Computed values

According to GGA-PBEsol, Ni$_2$NCl (P$\bar{4}$m2, tetragonal) has a volume of the unit cell (4 atoms) of 49.71 Å³.